DFT results

When CsHgAlCl6 (space group P312) is calculated with TASK, the conduction-band effective mass is 1.97 m_e.

We ran HSE12 on Ag2TeCl6 (space group R-3, no. 148) and found that its calculated E_g^dir is 3.838 eV.

When Ca3As4 (space group Fdd2, no. 43) is calculated with r2SCAN+rVV10 shifted to the HSE06 gap, the calculated absorption edge offset above E_g is 0.42 eV, the photon energy at which the direct absorption coefficient reaches 10 μm⁻¹ is 1.69 eV, the coefficient of direct absorption for 589 nm light is 28 per μm and the ideal solar cell efficiency for a 0.5 μm thick absorber with direct absorption only is 21.4 %.

When Ga5Gd3O12 garnet is calculated with r2SCAN and HSE06, the vibrational frequency with the highest IR intensity is 308 cm^-1, the intensity of the strongest IR band is 4667 km/mol, the sum of IR intensities is 13843 km/mol and the highest longitudinal-optic (LO) polar mode frequency is 707 cm^-1.

When Co4RhFe (space group Amm2, no. 38) is calculated with GGA-PBEsol (remark: without LO-TO splitting), the top zone-centre optical mode is 261 cm^-1.

When R-3m KHoS2(10-14) on Fd-3m Ge(110) is calculated with r2SCAN+rVV10, the ideal work of separation is 0.592 J m-2, the minimum distance across the interface d_min is 2.45 Å and the interfacial dipole energy is -1.45 eV.

When CuBiAg2F8 (space group P-1, no. 2) is calculated with r2SCAN+U, the density of states at the Fermi level is 0.37 per eV per atom.

We ran GGA-PBEsol on the Al6GaAg2 (100) surface (space group C2/m, no. 12) (16.9 Å film) and found that its vacuum work function is 4.1 eV.

When the niobium diselenide/antimony telluride monolayer junction is calculated with r2SCAN+rVV10, the unrelaxed work of adhesion is 0.314 J m-2, the monolayer–substrate separation is 3.33 Å, the work function Φ of the contact is 5.79 eV and the vacuum level change (sheet-covered minus bare surface) is -0.801 eV.

We ran r2SCAN + SOC on electron carriers in SnNa3Si3O9F (space group C2/m, no. 12) and found that its highest power factor normalised by the relaxation time at 300 K is 3.0 ×10¹⁰ W/(m K² s), its highest power factor normalised by the relaxation time at 600 K is 8.2 ×10¹⁰ W/(m K² s) and its highest power factor normalised by the relaxation time at 900 K is 15 ×10¹⁰ W/(m K² s).

We ran HSE06 hybrid DFT on a Mg substitutional on Si paired with an O substitutional on N in beta-Si3N4 and found that its pairing energy for (Mg_Si–O_N)⁺¹ from Mg_Si⁰ + O_N⁺¹ (energy cost of separating the pair) is 1.24 eV, its pairing energy for (Mg_Si–O_N)⁰ from Mg_Si⁻¹ + O_N⁺¹ (energy cost of separating the pair) is 1.75 eV and its pairing energy for (Mg_Si–O_N)⁻¹ from Mg_Si⁻² + O_N⁺¹ (energy cost of separating the pair) is 2.61 eV.

We ran DFT-LDA on HfSi2GeO8 (space group Cmmm, no. 65) and found that its calculated E_g^dir is 3.098 eV.

When AlTe (space group R3m, no. 160) is calculated with B3LYP, the calculated E_gap is 2.1 eV.

When a Cu monovacancy in Al3CuP2Se2 (space group P-4m2, no. 115) is calculated with r2SCAN with HSE06 band edges, the trap level E_t − E_v (-1/0) is 0.18 eV and the trap depth E_c − E_t (-1/0) is 1.73 eV.

When Mo4SbTe7 (space group C2/m, no. 12) is calculated with r2SCAN+rVV10, the net spin moment is 0.0 μB/atom.

When the olivine-type MgLiAsO4 (101) surface (top layer half a plane of Li, then 2 O, from the bulk band edges) is calculated with HSE06 hybrid DFT, the conduction band minimum below the vacuum level is 1.6 eV.